Calculated properties

CdPd5As [P4/mmm]
functional: MACE-MPA-0 (machine-learned potential)
volume of the conventional unit cell: 116.2 Å³
number of atoms in the cell: 7
volume per atom: 16.60 Å³

Hf2AgIn [P4/mmm]
functional: rSCAN
unit-cell volume (4 atoms): 80.64 Å³

HfSiSe [P4/nmm]
functional: DFT-PBEsol
unit cell volume: 105.6 Å³
number of formula units Z: 2
volume per atom: 17.60 Å³

Th3Si2 [P4/mbm]
functional: PET-OMat (a learned potential that was trained on PBE), at its own relaxed structure and not DFT's
unit cell volume (10 atoms): 257.2 Å³

Ba3Ge2As4 [C2/c]
functional: r²SCAN+rVV10
volume of the conventional unit cell (36 atoms): 1117 Å³

PdAu [R-3m]
functional: DFT-PBE
volume of the unit cell (hexagonal axes): 99.48 Å³
number of atoms in the cell: 6

mercury telluride [P63/mmc]
functional: optB88-vdW
unit cell volume: 117.4 Å³
number of formula units Z: 2

In2Al2NSb3 [R3m]
functional: DFT (r2SCAN)
conventional cell volume (hexagonal axes, Z = 3): 649.9 Å³